{"formula": "SiGe", "sg": "P6₃/mmc, #194", "xc": "PBE", "conventional cell volume [Å³]": 73.49, "number of formula units Z": 2, "volume per atom [Å³]": 18.37}
{"formula": "LaSi₂NbO₈", "sg": "I4̄m2, #119", "xc": "PBE", "conventional cell volume [Å³]": 290.5, "number of atoms in the cell": 24}
{"formula": "Ti5VC6", "sg": "P-3m1", "xc": "r²SCAN", "conventional cell volume [Å³]": 118.9, "number of formula units Z": 1}
{"formula": "ScZr₂Pt₂AgSn₃", "sg": "Imm2, #44", "xc": "HSEsol", "conventional cell volume (Z = 2) [Å³]": 382.5}